{"formula": "BaAcH₄", "sg": "P4/mmm", "case": "wavelength: 633, thickness: 10", "xc": "DFT-r2SCAN", "CIE a*": -20, "CIELAB b*": -6, "CIELAB chroma": 21, "integrated solar absorptance A_sol of an optically flat surface [%]": 61, "T_vis (daylight, 10 nm thick film) [%]": 88, "photon-energy span of the hyperbolic band [eV]": 0.00}
{"formula": "Cs₃Ge", "sg": "P1", "case": "wavelength: 555, thickness: 200", "xc": "DFT-r2SCAN", "CIE a*": -2, "CIELAB b*": -12, "CIELAB chroma": 12, "integrated solar absorptance A_sol of an optically flat surface [%]": 72, "T_vis (daylight, 200 nm thick film) [%]": 6, "photon-energy span of the hyperbolic band [eV]": 0.00}
{"formula": "Cu₁₁Zn₄GeSe₁₆", "sg": "R3m", "case": "wavelength: 555, thickness: 200", "xc": "DFT-r2SCAN", "CIE a*": 23, "CIELAB b*": -6, "CIELAB chroma": 24, "integrated solar absorptance A_sol of an optically flat surface [%]": 54, "T_vis (daylight, 200 nm thick film) [%]": 8, "photon-energy span of the hyperbolic band [eV]": 0.00}